First-principles data

According to PBE0, the Si-In pair (Si_Hf–In_Hf) in m-hafnium(IV) oxide (remark: some electrons of In_Hf–Si_Hf(-2) may be the host's own) has a (−1/−2) level relative to the valence band maximum of 5.29 eV.
According to hybrid DFT (HSE06), a substitutional Zr impurity at the Sc site (Zr_Sc) in scandium orthoniobate (Pnc2) (remark: further charges may be stable) has a (+1/0) level relative to the valence band maximum of 4.14 eV and a (+1/0) level's depth below the conduction band minimum of 0.78 eV.
At the r2SCAN+rVV10 with HSE06 band edges level, interstitial O (O_i) in anti-Ruddlesden-Popper Ca4Sb2O (I4/mmm) (remark: further charges may be stable) shows a (0/−2) level relative to the valence band maximum of 0.80 eV and a (0/−2) level's depth below the conduction band minimum of 0.74 eV.
According to r2SCAN with HSE06 band edges, Ir vacancy in Ir3Si5 (P21/c) (site 4e at 0.05 0.25 0.26) (remark: further charges may be stable) has a (0/−1) level relative to the valence band maximum of 0.01 eV, a (0/−1) level's depth below the conduction band minimum of 1.49 eV, a (−1/−3) level relative to the valence band maximum of 1.20 eV and a (−1/−3) level's depth below the conduction band minimum of 0.30 eV.
At the r2SCAN with HSE06 band edges level, a Zn antisite on the Si site (Zn_Si) in Ag2ZnSiS4 (Pmn21) shows a (0/−1) level relative to the valence band maximum of 0.70 eV, a (0/−1) level's depth below the conduction band minimum of 1.84 eV, a (−1/−2) level relative to the valence band maximum of 1.11 eV and a (−1/−2) level's depth below the conduction band minimum of 1.43 eV.
According to r2SCAN with HSE06 band edges, a substitutional Pb impurity at the Bi site (Pb_Bi) in Bi10O12(SeO4)3 (C2) (site 4c at 0.24 0.5 0.82) (remark: further charges may be stable) has a (+2/−1) level relative to the valence band maximum of 0.98 eV and a (+2/−1) level's depth below the conduction band minimum of 2.92 eV.
At the r2SCAN with HSE06 band edges level, S vacancy in LaPS (Pnma) (site 4c at 0.01 0.25 0.31) shows a (+2/+1) level relative to the valence band maximum of 0.67 eV, a (+2/+1) level's depth below the conduction band minimum of 0.07 eV, a (+1/0) level relative to the valence band maximum of 0.72 eV and a (+1/0) level's depth below the conduction band minimum of 0.02 eV.
According to r2SCAN with HSE06 band edges, a substitutional N impurity at the O site (N_O) in dysprosium oxide fluoride (R-3m) (remark: further charges may be stable; 4f levels left out) has a (+3/+2) level relative to the valence band maximum of 1.41 eV, a (+3/+2) level's depth below the conduction band minimum of 5.25 eV, a (+2/0) level relative to the valence band maximum of 2.02 eV, a (+2/0) level's depth below the conduction band minimum of 4.64 eV, a (0/−1) level relative to the valence band maximum of 2.45 eV and a (0/−1) level's depth below the conduction band minimum of 4.21 eV.
At the r2SCAN with HSE06 band edges level, a substitutional Al impurity at the C site (Al_C) in 2H-carborundum shows a (+3/+2) level relative to the valence band maximum of 0.52 eV, a (+3/+2) level's depth below the conduction band minimum of 2.65 eV, a (+2/+1) level relative to the valence band maximum of 0.89 eV and a (+2/+1) level's depth below the conduction band minimum of 2.27 eV.
At the r2SCAN with HSE06 band edges level, Cr on Ga's site in Ga7BN8 (Cm) (site 4b at 0.34 0.24 0.17) shows a (0/−1) level relative to the valence band maximum of 3.03 eV and a (0/−1) level's depth below the conduction band minimum of 0.36 eV.
At the r2SCAN with HSE06 band edges level, a S vacancy (V_S) in ordered ZnSe0.5S0.5 (R3m) (remark: further charges may be stable) shows a (+2/0) level relative to the valence band maximum of 1.29 eV, a (+2/0) level's depth below the conduction band minimum of 1.33 eV, a (0/−2) level relative to the valence band maximum of 2.29 eV and a (0/−2) level's depth below the conduction band minimum of 0.33 eV.
At the r2SCAN with HSE06 band edges level, a Sn atom occupying a Dy lattice site in Dy2O3 (No. 206) (site 8a at 0 0 0) (remark: 4f levels left out) shows a (+1/−1) level relative to the valence band maximum of 3.94 eV and a (+1/−1) level's depth below the conduction band minimum of 1.54 eV.
At the r2SCAN+rVV10 with HSE06 band edges level, a substitutional Hf impurity at the Bi site (Hf_Bi) in bismuth(V) fluoride (I4/m) shows a (+1/0) level relative to the valence band maximum of 0.99 eV, a (+1/0) level's depth below the conduction band minimum of 3.12 eV, a (0/−1) level relative to the valence band maximum of 2.75 eV and a (0/−1) level's depth below the conduction band minimum of 1.36 eV.